First-principles data

Sc5In2Bi (I4/mcm, No. 140)
functional: DFT-r2SCAN
number of interstitial electrons per formula unit: 0.32